Simulation summary

Y3Mg2TiS8 in R-3m by r²SCAN → volume of the conventional unit cell (hexagonal axes, Z = 3) 985.7 Å³, volume per atom 23.47 Å³
Cs2AgRhI6 in Fm-3m by r²SCAN → unit-cell volume (40 atoms) 1515 Å³
Mg₃AuSn in No. 51 by r²SCAN → volume of the conventional unit cell 216.1 Å³, number of formula units Z 2
ilmenite-type LN by LAK → cell volume V (hexagonal axes) 345.8 Å³, number of formula units Z 6, volume per atom 11.53 Å³
Mg₃Be₄As₄Se in No. 166 by r2SCAN+rVV10 → unit-cell volume (hexagonal axes, Z = 3) 594.0 Å³
BaAgS2 in P4/mmm by HSEsol → unit cell volume (4 atoms) 100.4 Å³
LiHfPtGa in F-43m by r²SCAN → unit-cell volume 245.4 Å³, number of atoms in the cell 16
EuZnGeS₄ in No. 70 by r²SCAN → cell volume (Z = 32) 5114 Å³
UPdSn in No. 194 by r²SCAN → unit cell volume 125.4 Å³, number of formula units Z 2
Cr₂CGe MAX phase in No. 194 by r²SCAN → unit cell volume 88.23 Å³, number of atoms in the cell 8
ordered Si₀.₂₅Ge₀.₇₅ in No. 156 by DFT-LDA → unit-cell volume (8 atoms) 169.4 Å³
TlSbB₂O₆ in No. 9 by r²SCAN → unit-cell volume (Z = 4) 510.8 Å³
cobalt disulphide (CoS₂) in No. 164 by r2SCAN+rVV10 → volume of the conventional unit cell 44.73 Å³, number of atoms in the cell 3, volume per atom 14.91 Å³
hcp osmium by GGA-PBEsol → unit cell volume 27.81 Å³, number of atoms in the cell 2, volume per atom 13.90 Å³
NbNiGe in No. 129 by GGA-PBEsol → unit cell volume (6 atoms) 84.25 Å³, volume per atom 14.04 Å³
Na2Te in Fm-3m by optB86b-vdW → unit cell volume 385.4 Å³, number of formula units Z 4, volume per atom 32.12 Å³
PZT 75/25 (Pb₄Zr₃TiO₁₂) in No. 6 by r²SCAN → unit-cell volume 284.2 Å³, number of atoms in the cell 20
lithium tetrafluoroberyllate (Li₂BeF₄) in No. 63 by r²SCAN → cell volume V 253.7 Å³, number of formula units Z 4
W₃MoGe₃Si₅ in No. 99 by PET-OMAD-S (machine-learned potential) → unit-cell volume (12 atoms) 167.1 Å³, volume per atom 13.92 Å³
Hg3ZnSTe3 in Amm2 by PET-OMat-S (machine-learned potential) → volume of the conventional unit cell 519.2 Å³, number of atoms in the cell 16
Sr2Ca2As2O in I4/mmm by r2SCAN+rVV10 → unit cell volume (Z = 2) 339.8 Å³
Pd₂Ge in No. 62 by GGA-PBE → cell volume (Z = 4) 186.7 Å³
Ta6W5Ru in Immm by GGA-PBEsol → conventional cell volume 392.0 Å³, number of formula units Z 2
hexagonal vanadium diboride by rev-vdW-DF2 → volume of the unit cell (3 atoms) 23.34 Å³, volume per atom 7.781 Å³